First-principles data

crystal  symmetry  system  theory  result
NbMoC (niobium molybdenum carbide)  P4/nmm  (001)-oriented surface, slab: large  RPBE  adsorption energy of H by RPBE -0.02 eV; adsorption energy of S by RPBE -0.52 eV; adsorption energy of H less that of S by RPBE 0.50 eV
Sc$_4$Zr$_6$C$_8$SCl$_3$ (0001)  P$\bar{3}$m1  slab: large  RPBE  adsorption energy of H by RPBE -0.29 eV; adsorption energy of OH by RPBE 1.23 eV; adsorption energy of H less that of OH by RPBE -1.52 eV
V$_{18}$PtSi$_{18}$As$_{17}$ (001)  P4mm  slab: large  RPBE  adsorption energy of H by RPBE -0.09 eV; adsorption energy of OH by RPBE 0.40 eV; adsorption energy of H less that of OH by RPBE -0.49 eV